compound & space group & method & result \\
\hline
rhombohedral Bi & - & RPBE & volume of the unit cell (hexagonal axes) 233.6 Å³; number of atoms in the cell 6 \\
NiAs-type PtBi & - & PBEsol & volume of the unit cell (4 atoms) 90.39 Å³; volume per atom 22.60 Å³ \\
Ba$_{2}$Zn$_{2}$SiPb & Amm2 & r2SCAN & volume of the unit cell 360.5 Å³; number of atoms in the cell 12 \\
Pb2Cu2Ge3O9 & P3 & HSE06+D3 & volume of the unit cell 416.3 Å³; number of atoms in the cell 32; volume per atom 13.01 Å³ \\
Rb$_{2}$ScGaCl$_{6}$ & Fm$\bar{3}$m & r2SCAN+rVV10 & volume of the unit cell (Z = 4) 1178 Å³ \\
MgThF$_{6}$ & Fm$\bar{3}$m & r2SCAN & volume of the unit cell 600.6 Å³; number of formula units Z 4; volume per atom 18.77 Å³ \\
CdSbS3 & C2/m & optB88-vdW & volume of the unit cell 500.1 Å³; number of formula units Z 4 \\
NaBO2 & Amm2 & MACE-MPA-0 (machine-learned potential) & volume of the unit cell (8 atoms) 92.27 Å³ \\
Ca$_{3}$Nb$_{2}$O$_{8}$ & C2/m & r2SCAN & volume of the unit cell 389.4 Å³; number of atoms in the cell 26 \\
ordered Hf$_{0.25}$Zr$_{0.75}$O$_{2}$ & P$\bar{4}$m2 & PBEsol & volume of the unit cell (12 atoms) 132.2 Å³; volume per atom 11.02 Å³ \\
Ta$_{2}$Nb$_{2}$CN$_{3}$ & Pmm2 & r2SCAN & volume of the unit cell (8 atoms) 87.75 Å³ \\
ordered SnSe$_{1.5}$Te$_{0.5}$ & P3m1 & r2SCAN+D3(BJ) & volume of the unit cell (6 atoms) 166.9 Å³ \\
La$_{2}$CoNiO$_{6}$ & R$\bar{3}$ & HSEsol & volume of the unit cell (hexagonal axes, Z = 3) 329.8 Å³ \\
BaTe$_{3}$ & P$\bar{4}$2$_{1}$m & optB86b-vdW & volume of the unit cell (8 atoms) 274.0 Å³ \\
PtSO$_{4}$ & Cmcm & PBEsol & volume of the unit cell 274.4 Å³; number of formula units Z 4 \\
NbW$_{2}$Au$_{3}$ & P4/mmm & r2SCAN & volume of the unit cell (6 atoms) 99.56 Å³ \\
BaMn2N2 & I-4m2 & r2SCAN & volume of the unit cell (Z = 2) 153.1 Å³; volume per atom 15.31 Å³ \\
PbGe$_{3}$ & P3m1 & SevenNet-l3i5 (machine-learned potential) & volume of the unit cell 228.0 Å³; number of formula units Z 2 \\
UNi$_{4}$Pt & R3m & r2SCAN & volume of the unit cell (hexagonal axes, 18 atoms) 246.3 Å³ \\
CaSn$_{2}$Ge$_{2}$ & P$\bar{3}$m1 & r2SCAN & volume of the unit cell (Z = 1) 131.5 Å³ \\
orthorhombic perovskite BaTiO$_{3}$ & - & PBE & volume of the unit cell 134.0 Å³; number of atoms in the cell 10 \\
HfFe2Al10 & Cmcm & r2SCAN & volume of the unit cell (52 atoms) 764.4 Å³ \\
Ni3Se4O2 & R3 & r2SCAN+rVV10 & volume of the unit cell (hexagonal axes) 444.8 Å³; number of formula units Z 3 \\
CuAu$_{3}$Ag$_{2}$In$_{4}$Sn$_{2}$ & Pmm2 & PET-MAD-S 1.6 (machine-learned potential) & volume of the unit cell 267.1 Å³; number of formula units Z 1 \\